[PBEsol with the coupling to phonons] PaGa3 (#221): γ = 15.47 mJ/(mol K²)
[AM05] ordered Sn0.2Ge0.8 (#119): density of states within about 0.4 eV of the Fermi energy = 0.078 states/eV per atom